Simulation summary

Calculations on BaSc<sub>2</sub>Sn<sub>3</sub> (C2/m) with PET-OMat, harmonic, at constant volume, on a structure that the potential relaxed and DFT didn't yield a harmonic heat capacity at 298 K by a learned potential of 144.6 J/(mol K).

Calculations on Y2TiN2 (Cmm2) with PET-OMat, harmonic, at constant volume, on a structure that the potential relaxed and DFT didn't yield a harmonic heat capacity at 298 K by a learned potential of 105.0 J/(mol K).

With PET-MAD, harmonic, at constant volume, on a structure that the potential relaxed and DFT didn't, we obtain for LaPd<sub>2</sub>VO<sub>6</sub> (P-1) a harmonic heat capacity at 298 K by a learned potential of 193 J/(mol K).

Calculations on Bi<sub>2</sub>CuAlS<sub>5</sub> (Cmc2<sub>1</sub>) with PET-MAD, harmonic, at constant volume, on a structure that the potential relaxed and DFT didn't yield a harmonic heat capacity at 298 K by a learned potential of 205.2 J/(mol K).

Calculations on V<sub>5</sub>O<sub>12</sub> (P2<sub>1</sub>/c) with a learned potential, harmonic, at constant volume, without any electrons' part, on a structure that the potential relaxed and DFT didn't yield a harmonic heat capacity at 298 K by a learned potential of 308 J/(mol K).

Calculations on LaSc2Ge3 (P-1) with PET-MAD, harmonic, at constant volume, on a structure that the potential relaxed and DFT didn't yield a harmonic heat capacity at 298 K by a learned potential of 142.8 J/(mol K).

Calculations on ZrB<sub>3</sub> (P-3m1) with PET-MAD, harmonic, at constant volume, on a structure that the potential relaxed and DFT didn't yield a harmonic heat capacity at 298 K by a learned potential of 61.6 J/(mol K).

Calculations on Zr3NbNi2N (Fd-3m) (element: Nb) with a learned potential, harmonic, at constant volume, without any electrons' part, on a structure that the potential relaxed and DFT didn't yield a harmonic heat capacity at 298 K by a learned potential of 156.1 J/(mol K).